First-principles data

Q: What does r²SCAN+rVV10 give for double perovskite Sr2InNbO6 (P2_1/c)?
A: The crystal cohesive energy is 6.00 eV per atom.

Task: estimate the r2SCAN meta-GGA result for tetragonal RuIn3 (P4_2/mnm).
Answer: crystal cohesive energy 3.61 eV per atom

Q: What does r2SCAN meta-GGA give for monoclinic Ba2ZnV2O8 (P2_1/c)?
A: The crystal cohesive energy is 5.71 eV per atom.

Q: What does RPA give for B2 YIr (with r2SCAN cell and atomic positions)?
A: The crystal cohesive energy is 6.60 eV per atom.